First-principles data

| formula | space group | theory | result | experimental value |
|---|---|---|---|---|
| Co2RhS4 | Imma | r2SCAN | shear modulus G 57 GPa; elastic modulus (E) 146 GPa | - |
| tetragonal AlRu3Ta2 | P4/mmm, no. 123 | r2SCAN | shear modulus G 96.9 GPa; elastic modulus (E) 257 GPa; Poisson's ratio 0.33; ρ 12.8 g/cc; bulk modulus under hydrostatic loading 250 GPa; universal elastic anisotropy index 0.24 | - |
| tetragonal La2GeSe | P4/mmm, no. 123 | r2SCAN+rVV10 | shear modulus G 38.1 GPa; elastic modulus (E) 96.0 GPa; Poisson's ratio 0.26; ρ 6.09 g/cc; bulk modulus under hydrostatic loading 66.6 GPa; universal elastic anisotropy index 1.4 | - |
| ilmenite potassium metaantimonate | - | r2SCAN | shear modulus G 36.9 GPa; elastic modulus (E) 95.5 GPa | - |
| tetragonal Ta5B2As | I4/mcm, no. 140 | r2SCAN | shear modulus G 168 GPa; elastic modulus (E) 414 GPa; Poisson's ratio 0.23; ρ 14.8 g/cc; bulk modulus under hydrostatic loading 255 GPa; universal elastic anisotropy index 0.07 | - |
| tetragonal Ni2ZrGe2 | I4/mmm, no. 139 | r2SCAN | shear modulus G 62.5 GPa; elastic modulus (E) 166 GPa; Poisson's ratio 0.33; ρ 8.02 g/cc; bulk modulus under hydrostatic loading 162 GPa; universal elastic anisotropy index 0.14 | - |
| monoclinic FeTa2Si2 | C2/m, no. 12 | r2SCAN | shear modulus G 129 GPa; elastic modulus (E) 323 GPa; Poisson's ratio 0.25; ρ 11.2 g/cc; bulk modulus under hydrostatic loading 212 GPa; universal elastic anisotropy index 0.28 | - |
| rhombohedral MnTi3P6O24 | R3, no. 146 | r2SCAN+U | shear modulus G 41.6 GPa; elastic modulus (E) 97.9 GPa; ρ 2.87 g/cc; bulk modulus under hydrostatic loading 50.1 GPa | - |
| monoclinic La2B8O15 | P2/c, no. 13 | r2SCAN | shear modulus G 124 GPa; elastic modulus (E) 304 GPa; Poisson's ratio 0.23; ρ 4.62 g/cc; bulk modulus under hydrostatic loading 189 GPa; universal elastic anisotropy index 0.33 | - |
| monoclinic TcRb2I4Br2 | C2/m, no. 12 | r2SCAN+rVV10 | shear modulus G 6.9 GPa; elastic modulus (E) 18.1 GPa; Poisson's ratio 0.30; ρ 4.70 g/cc; bulk modulus under hydrostatic loading 15.2 GPa; universal elastic anisotropy index 0.68 | - |
| rhombohedral SnMnF6 | R-3, no. 148 | r2SCAN+U | shear modulus G 20 GPa; elastic modulus (E) 43 GPa | - |
| orthorhombic Ti2HfP | Cmcm, no. 63 | r2SCAN | shear modulus G 86.6 GPa; elastic modulus (E) 218 GPa; Poisson's ratio 0.26; ρ 7.66 g/cc; bulk modulus under hydrostatic loading 152 GPa; universal elastic anisotropy index 0.25 | - |
| orthorhombic ordered Ge0.125Si0.875O2 | Immm, no. 71 | r2SCAN | shear modulus G 214 GPa; elastic modulus (E) 518 GPa | - |
| trigonal GaNiAgF6 | P-31c, no. 163 | r2SCAN+U | shear modulus G 18.7 GPa; elastic modulus (E) 50.8 GPa; Poisson's ratio 0.36; ρ 4.79 g/cc; bulk modulus under hydrostatic loading 51.7 GPa; universal elastic anisotropy index 1.3 | - |
| orthorhombic CrInCaS4 | Imma, no. 74 | r2SCAN | shear modulus G 15 GPa; elastic modulus (E) 42 GPa | - |
| BaSr4Ca8 | C2/m | r2SCAN | shear modulus G 6.5 GPa; elastic modulus (E) 16.9 GPa; Poisson's ratio 0.30; ρ 2.12 g/cc; bulk modulus under hydrostatic loading 14.4 GPa; universal elastic anisotropy index 3.4 | - |
| trigonal LaPbRbCl6 | P-31c, no. 163 | r2SCAN+rVV10 | shear modulus G 4.3 GPa; elastic modulus (E) 11.7 GPa; Poisson's ratio 0.37; ρ 3.38 g/cc; bulk modulus under hydrostatic loading 12.4 GPa; universal elastic anisotropy index 2.6 | - |
| monoclinic MgAs2 | P21/c, no. 14 | r2SCAN+rVV10 | shear modulus G 18.0 GPa; elastic modulus (E) 47.5 GPa; Poisson's ratio 0.32; ρ 3.64 g/cc; bulk modulus under hydrostatic loading 42.7 GPa; universal elastic anisotropy index 0.77 | - |
| NaBH4 | P42/nmc | r2SCAN | shear modulus G 12.2 GPa; elastic modulus (E) 31.0 GPa; Poisson's ratio 0.27; ρ 1.17 g/cc; bulk modulus under hydrostatic loading 22.2 GPa; universal elastic anisotropy index 0.51 | bulk modulus = 22.2 GPa (tetragonal); NaBH4 (Fm-3m): density = 1.08 g/cm³ |
| Sr5CaMg4 | P4/mmm | r2SCAN | shear modulus G 11.9 GPa; elastic modulus (E) 29.4 GPa; Poisson's ratio 0.24; ρ 2.42 g/cc; bulk modulus under hydrostatic loading 18.8 GPa; universal elastic anisotropy index 1.5 | - |
| SrCuO2(O2) | P-1 | r2SCAN | shear modulus G 25.5 GPa; elastic modulus (E) 67.3 GPa; Poisson's ratio 0.32; ρ 4.50 g/cc; bulk modulus under hydrostatic loading 58.0 GPa; universal elastic anisotropy index 2.1 | - |
| tetragonal Al10Cr2Ca | P4/nmm, no. 129 | r2SCAN | shear modulus G 61.5 GPa; elastic modulus (E) 148 GPa; Poisson's ratio 0.20; ρ 3.18 g/cc; bulk modulus under hydrostatic loading 83.6 GPa; universal elastic anisotropy index 0.04 | - |
| AsTeS3 | P21/m | LDA | shear modulus G 18 GPa; elastic modulus (E) 47 GPa | - |
| rock-salt holmium(III) nitride | - | r2SCAN | shear modulus G 139 GPa; elastic modulus (E) 332 GPa; Poisson's ratio 0.19; ρ 10.4 g/cc; bulk modulus under hydrostatic loading 179 GPa; universal elastic anisotropy index 0.00 | density = 10.26 g/cm³ (cubic, theoretical) |
| tetragonal Au3Pd | I4/mmm, no. 139 | r2SCAN | shear modulus G 29 GPa; elastic modulus (E) 81 GPa | - |
| trigonal yttrium oxide fluoride | - | r2SCAN | shear modulus G 70 GPa; elastic modulus (E) 180 GPa | - |
| α-calcium silicon nitride | - | r2SCAN | shear modulus G 90.9 GPa; elastic modulus (E) 226 GPa; Poisson's ratio 0.24; ρ 3.31 g/cc; bulk modulus under hydrostatic loading 142 GPa; universal elastic anisotropy index 0.84 | - |
| tetragonal CdBaPF | P4/nmm, no. 129 | r2SCAN+rVV10 | shear modulus G 31 GPa; elastic modulus (E) 79 GPa | - |
| orthorhombic CrBa3N4 | Pnma, no. 62 | r2SCAN | shear modulus G 28.5 GPa; elastic modulus (E) 76.1 GPa; Poisson's ratio 0.33; ρ 5.90 g/cc; bulk modulus under hydrostatic loading 75.0 GPa; universal elastic anisotropy index 0.63 | - |
| orthorhombic NiCs2O4 | Pnma, no. 62 | r2SCAN+U | shear modulus G 12 GPa; elastic modulus (E) 32 GPa | - |
| W2Tc5Ge2 | I4/mmm | r2SCAN | shear modulus G 109 GPa; elastic modulus (E) 290 GPa | - |
| orthorhombic Cu10ScSr | Pmmm, no. 47 | r2SCAN | shear modulus G 42.5 GPa; elastic modulus (E) 113 GPa; Poisson's ratio 0.33; ρ 7.26 g/cc; bulk modulus under hydrostatic loading 108 GPa; universal elastic anisotropy index 0.13 | - |